* rhombohedral Nb2CSb (R-3m), germanium atom occupying an antimony lattice site, site fraction 1/13: optB88-vdW (remark: doubtful: it includes the strain energy of another functional's geometry) energy of substitution -0.10 eV
* cubic perovskite CsCdF3 (Pm-3m), aluminum atom occupying a cadmium lattice site, site fraction 1/7: HSE06 (remark: doubtful: it includes the strain energy of another functional's geometry) energy of substitution -2.67 eV
* monoclinic Bi3SbSe3Te3 (Cm), tin atom occupying a bismuth lattice site (site 1 of 3), site fraction 1/12: r2SCAN+D3(BJ) energy of substitution 0.38 eV
* hexagonal hafnium titanium nitride Hf5TiN6 (P-6m2), zirconium atom occupying a hafnium lattice site (site 3 of 3), site fraction 1/20: r2SCAN (remark: doubtful) energy of substitution -0.04 eV
* tetragonal titanium platinum phosphide TiPt5P (P4/mmm), chlorine atom occupying a phosphorus lattice site, site fraction 1/4: PBEsol energy of substitution 3.88 eV
* triclinic barium lanthanum ruthenium oxide Ba2LaRuO6 (P-1), rubidium atom occupying a barium lattice site, site fraction 1/6: r2SCAN (remark: not the ground state) energy of substitution 3.80 eV
* monoclinic niobium tungsten molybdenum telluride NbWMo2Te8 (Pm), antimony atom occupying a tellurium lattice site (site 7 of 8), site fraction 1/32: rev-vdW-DF2 (remark: doubtful: it includes the strain energy of another functional's geometry) energy of substitution 0.71 eV
* tetragonal cesium rhodium oxide Cs4RhO4 (I4/m), fluorine atom occupying an oxygen lattice site, site fraction 1/16: r2SCAN+rVV10 (remark: not the ground state) energy of substitution -2.05 eV
* triclinic ordered Ga0.2Al0.8P0.2As0.8 (P1), silicon atom occupying an arsenic lattice site (site 4 of 4), site fraction 1/12: AM05 (remark: doubtful: it includes the strain energy of another functional's geometry) energy of substitution 2.08 eV
* AgGa6Sn (P4/mmm), Cu substituting for Ag, 1 in 4: HSE06 (remark: doubtful: it includes the strain energy of another functional's geometry) energy of substitution 0.08 eV
* orthorhombic TlPO4 (Cmcm), indium atom occupying a thallium lattice site, site fraction 1/6: BLYP (remark: doubtful: it includes the strain energy of another functional's geometry) energy of substitution -2.66 eV
* Hf3Ir5B2 (P4/mbm), Fe substituting for Ir (4-fold site), 1 in 20: MACE-MPA-0 (machine-learned potential) energy of substitution 0.08 eV
* tetragonal intermetallic VPt8 (I4/mmm), titanium atom occupying a platinum lattice site (next to 10 Pt and 2 V), site fraction 1/24: PBEsol energy of substitution -2.73 eV
* tetragonal intermetallic MgHf2Zr (P4mm), zinc atom occupying a magnesium lattice site, site fraction 1/9: TM (remark: doubtful: it includes the strain energy of another functional's geometry) energy of substitution -0.24 eV
* rhombohedral cesium indium bismuth iodide Cs2InBiI6 (R-3), lead atom occupying a bismuth lattice site, site fraction 1/4: LDA (remark: doubtful: it includes the strain energy of another functional's geometry) energy of substitution -0.69 eV
* Sr2TiAlO6 (Fm-3m), Y substituting for Sr, 1 in 8: r2SCAN energy of substitution -3.11 eV